NbZrO4F (Cc) was studied in r2SCAN, where its unit cell volume (Z = 4) equals 360.4 Å³.
InGeI2Br (Cm) was studied in LDA, where its unit cell volume (Z = 4) equals 654.4 Å³.
Within r2SCANh, Mg8Hg4Zn3BeS16 (I-4m2) is found to have a volume of the conventional unit cell (Z = 2) of 1412 Å³.
Within r2SCAN, Al22Zn7O40 (P1) is found to have a conventional cell volume (Z = 1) of 652.0 Å³ and a volume per atom of 9.450 Å³.
WPSe5 (C2/c) was studied in PET-MAD-S 1.6 (machine-learned potential), where its unit-cell volume equals 691.5 Å³, its number of atoms in the cell equals 28 and its volume per atom equals 24.70 Å³.
LiHP2O6 (R32) was studied in PBE+D3(BJ), where its volume of the conventional unit cell (hexagonal axes) equals 203.1 Å³ and its number of atoms in the cell equals 30.
Y2BeSi2 (Cmcm) was studied in r2SCAN, where its unit cell volume (Z = 4) equals 385.0 Å³.
Cu2Sc3Mg (P4/mmm) was studied in HISS+SOC, where its volume of the conventional unit cell equals 117.3 Å³, its number of formula units Z equals 1 and its volume per atom equals 19.55 Å³.
Within optB88-vdW, Ta3Nb2 (I4/mmm) is found to have a cell volume of 182.0 Å³ and a number of formula units Z of 2.
Within r2SCAN, Be2BC (P-3m1) is found to have a cell volume of 52.48 Å³ and a number of formula units Z of 2.
cubic antiperovskite K3OI was studied in sX-LDA, where its cell volume V equals 137.4 Å³, its number of atoms in the cell equals 5 and its volume per atom equals 27.48 Å³.
NaBrCl2 (P6_3/mmc) was studied in PET-MAD-S 1.6 (machine-learned potential), where its unit cell volume equals 237.7 Å³ and its number of formula units Z equals 2.
Within PBEsol, CrAgTe2 (P-3m1) is found to have a unit cell volume of 91.09 Å³, a number of formula units Z of 1 and a volume per atom of 22.77 Å³.
Ba15SrSn8Te24 (P1) was studied in HSEsol, where its cell volume V equals 1875 Å³ and its number of formula units Z equals 1.
YSc4N5 (C2/m) was studied in PET-MAD-S 1.6 (machine-learned potential), where its unit-cell volume (20 atoms) equals 239.4 Å³ and its volume per atom equals 11.97 Å³.
Within PBE, Mg3Tm (P6_3/mmc) is found to have a conventional cell volume of 196.9 Å³, a number of formula units Z of 2 and a volume per atom of 24.61 Å³.
Within PBE0-1/3, Nb2SrO6 (Pbam) is found to have a unit cell volume of 237.4 Å³ and a number of formula units Z of 2.
Within r2SCAN, PtCa4O6 (R-3c) is found to have a unit cell volume (hexagonal axes, 66 atoms) of 842.8 Å³.
Within HSE06, InMg2PN4 (Pmn2_1) is found to have a unit cell volume of 189.6 Å³ and a number of formula units Z of 2.
Within PBEsol, Ta2CdLi2O7 (I4/mmm) is found to have a conventional cell volume of 279.3 Å³, a number of formula units Z of 2 and a volume per atom of 11.64 Å³.
MgRbSbSe3 (P2_1/m) was studied in r2SCAN+rVV10, where its unit cell volume (12 atoms) equals 380.2 Å³.
Within SevenNet-0 (machine-learned potential), AgCuSn (I4/mmm) is found to have a unit cell volume (12 atoms) of 227.8 Å³.
tetragonal Ruddlesden-Popper Hf2Sr3O7 was studied in PBE, where its cell volume equals 359.6 Å³, its number of formula units Z equals 2 and its volume per atom equals 14.98 Å³.
Within r2SCAN, Nb2NaRbO6 (Pm) is found to have a unit-cell volume of 130.5 Å³ and a number of atoms in the cell of 10.